When K₂PdF₄ in #12 is calculated with r2SCAN, the modulus of elasticity in shear is 12.8 GPa, the Young's modulus (Y) is 33.8 GPa, the Poisson's coefficient ν is 0.32, the D_calc is 3.61 g/cm3, the bulk modulus B is 28.9 GPa and the universal elastic anisotropy index is 1.1.
When substitutional F on the S site in 2H-WS₂ in #194 is calculated with HSE06, the emission bandwidth at 300 K for electron capture by a center of charge +1 is 0.40 eV.